compound & symmetry & functional & volume of the conventional unit cell (Z = 1) [Å³] \\
\hline
Co5Gd & P6/mmm & DFT-PBE & 83.52 \\